Calculations on LuPO4 [P6222] with GGA-PBEsol yield a cell volume of 245.2 Å³ and a number of atoms in the cell of 18.
Calculations on YTiNbIr2 [I-4m2] with PET-OMAD-S (machine-learned potential) yield a cell volume of 193.7 Å³, a number of atoms in the cell of 10 and a volume per atom of 19.37 Å³.
With PET-MAD-S 1.6 (machine-learned potential), we obtain for hcp magnesium metal [P6_3/mmc, hexagonal] a cell volume of 45.53 Å³ and a number of atoms in the cell of 2.
Calculations on indium(III) antimonide [Immm, orthorhombic] with r²SCAN yield a cell volume of 109.8 Å³ and a number of atoms in the cell of 4.